DFT results

Q: What does r2SCAN+U+rVV10 fit to orders, mean field give for perovskite potassium vanadium trifluoride?
A: The Néel temperature in the mean-field approximation from a fit to the energies of magnetic configurations is 152 K.

Q: What does r2SCAN+rVV10 fit to orders, mean field give for monoclinic Mn2O6SbSc (space group P21/c, No. 14) (transition: Néel)?
A: The Néel temperature in the mean-field approximation from a fit to the energies of magnetic configurations is 75 K.